First-principles data

Compound, Symmetry, Case, measured, Method, Remark, Result
hexagonal Rh2Zr, P63/mmc, -, -, N12, -, "near-Fermi-level density of states (DOS, window half-width ≈ 0.2 eV) 0.538 states/eV per atom"
MoGe2 (001) covered by Fe (111), -, -, -, r²SCAN+rVV10, -, work of separation W_sep 4.15 J m-2; shortest distance across the interface 2.39 Å; contact potential Vc -0.39 eV
tetragonal AsCa4ClSSe, I-4m2, -0.5% uniaxial strain along [100], -, HSE06, -, calculated smallest valence-to-conduction band gap at the same k-point 2.261 eV
Na2RhF5, Cmcm, -, -, r²SCAN shifted to the HSE06 gap, -, "n (E ∥ a, λ = 589 nm) 1.78; n (E ∥ b, λ = 589 nm) 1.48; refractive index nc at 589 nm 1.51"
tetragonal AuNb2Ti5, I4/mmm, -, -, r2SCAN, -, highest spin moment in any atom-centred sphere 1.00 μB
cubic AgAuYZn, F-43m, -, -, r2SCAN, -, R at λ = 450 nm 31 %; R at λ = 550 nm 65 %; R at λ = 633 nm 76 %; R at λ = 650 nm 77 %
monoclinic Pb2Te3, C2/c, -, -, r²SCAN+rVV10 and r²SCAN, -, centre of the most intense infrared absorption band 53 cm^-1; integrated IR intensity (strongest peak) 324 km/mol; sum of infrared (IR) band intensities 1557 km/mol; highest longitudinal-optic (LO) polar mode frequency 114 cm^-1
AgCd2AlTe4, I-42m, -, -, r²SCAN+rVV10, -, electron DOS effective mass 0.12 m_e; effective density of states for electrons at T = 300 K 1.1e+18 per cm³; splitting between the lowest and second-lowest conduction bands 1.08 eV; effective mass of holes 0.70 m_e; valence band DOS mass 1.0 m_e; effective valence band density of states (300 K) 2.5e+19 per cm³
Hg5ZnSe5Te, P3, +3% biaxial strain in the (0001) plane, -, BLYP, -, calculated bandgap 0.00 eV
tetragonal MgSnTb, I4/mmm, "(110)-oriented surface, terminated by half a plane of Mg, with TbSn beneath", -, r2SCAN, -, specific surface energy 1.01 J m-2
monoclinic CuSbTe2, P21/m, -, -, HSE06, -, calculated smallest valence-to-conduction band gap at the same k-point 0.606 eV
orthorhombic HgSe4Zn3, Pmn21, "zinc monovacancy (V_Zn), site 2a at 0 0.83 0.49", -, r²SCAN+rVV10 with HSE06 band edges, -, (0/+2) CTL above the VBM 0.04 eV; (0/+2) CTL below the CBM 1.66 eV; (-2/0) CTL above the VBM 0.58 eV; (-2/0) CTL below the CBM 1.11 eV
orthorhombic CuFrO2, Cmcm, -, -, r2SCAN, doubtful, hole effective mass mh* harmonically averaged over directions 3.466 m_e
cubic AgBaBiSr, F-43m, -2% biaxial strain in the (111) plane, -, HSE06, -, mean atomic volume 34.5 Å^3/atom
tetragonal H4Li2Pt, I4/mmm, -, -, r2SCAN, -, mean Bader effective charge QB of Li 0.90 e; mean Bader effective charge QB of Pt -0.40 e; mean Bader effective charge QB of H -0.35 e
ferroelectric lithium tantalate, -, -, "static permittivity 46 (real part, pyroelectric detector material)", r2SCAN, -, εs 37.4
W2GaSi3, P4mm, "neutral Si vacancy (next to 4 Ga, 1 Si and 5 W), 24-atom cell", -, r2SCAN, -, average nearest-neighbor outward relaxation at the defect site -0.009 Å; displacement d_max of the most displaced host atom 0.114 Å
scheelite-type strontium chromate, -, "lithium replacing strontium (Li_Sr), in the growth that favours it most", -, r²SCAN with HSE06 band edges, -, formation energy (EF = Eg/2) 1.95 eV
orthorhombic Ag2La7Ru2, Cmmm, -, -, r2SCAN, -, R at λ = 450 nm 49 %; R at λ = 550 nm 53 %; R at λ = 633 nm 51 %; R at λ = 650 nm 51 %
MgZn5S4Se2, P3m1, -, -, PBEsol+D3(BJ), -, mean atomic volume 20.1 Å^3/atom
tetragonal AlInP2, P-4m2, interstitial aluminum (Al_i), -, HSE06, -, (+2/+3) CTL above the VBM 1.04 eV; (+2/+3) CTL below the CBM 1.23 eV; (+1/+2) CTL above the VBM 1.42 eV; (+1/+2) CTL below the CBM 0.85 eV; (-1/+1) CTL above the VBM 2.06 eV; (-1/+1) CTL below the CBM 0.21 eV
Ba4TeSe3, Pmmm, -, -, r²SCAN+rVV10, -, maximum phonon frequency 169 cm^-1; highest zone-centre LO frequency 169 cm^-1; average phonon wavenumber 93 cm^-1; TD derived from the average phonon frequency 178 K; largest phonon band gap 0 cm^-1; zero-point energy 17.3 meV atom⁻¹
hexagonal BiMg14Mn, P-6m2, "neutral magnesium monovacancy (V_Mg) (next to 2 Bi and 10 Mg), 32-atom cell", -, PBEsol+DMFT, -, max. long-lived d moment (PM state) 3.413 μB; largest unscreened (instantaneous) d-shell local moment 3.522 μB
monoclinic S8Si3Zr, C2/m, -, -, HSE06+D3(BJ), -, calculated bandgap 1.02 eV